According to rev-vdW-DF2, ZnSiSe3 [R-3, #148] has a cell volume (hexagonal axes) of 652.6 Å³ and a number of atoms in the cell of 30.
According to CHGNet 0.3.0 (machine-learned potential), Ti2W10Al3Cu [Fmm2] has a unit-cell volume (64 atoms) of 1005 Å³.
At the PBEsol level, Ba2HfZrO6 [Fm-3m, #225] shows a cell volume (40 atoms) of 581.2 Å³ and a volume per atom of 14.53 Å³.
At the SCAN+rVV10 level, Ir2RhAl3 [Cmmm, #65] shows a unit-cell volume of 155.3 Å³ and a number of formula units Z of 2.
At the PBEsol level, NdMn2Si2 [I4/mmm] shows a cell volume V of 156.8 Å³, a number of atoms in the cell of 10 and a volume per atom of 15.68 Å³.
According to PBE+SOC, NaCuCl2 [P3m1, #156] has a cell volume (Z = 1) of 97.26 Å³.
According to HSE06, Pb2GeSn [P3m1] has a unit cell volume of 280.3 Å³, a number of formula units Z of 2 and a volume per atom of 35.04 Å³.
According to r²SCAN, SrSc8Mg23 [P4/mmm, #123] has a unit cell volume of 750.4 Å³ and a number of atoms in the cell of 32.
According to r²SCAN, Zr4CN [I4_1md, #109] has a unit-cell volume of 399.6 Å³ and a number of atoms in the cell of 24.
According to PET-OMat-S (machine-learned potential), In2AlN3 [P-3m1, #164] has a unit-cell volume of 68.95 Å³ and a number of atoms in the cell of 6.
According to MACE-MPA-0 (machine-learned potential), TiV2W [Immm, #71] has a unit cell volume of 119.3 Å³ and a number of atoms in the cell of 8.
At the revPBE level, HfNi2Si2 [I4/mmm, #139] shows a cell volume V of 139.1 Å³ and a number of atoms in the cell of 10.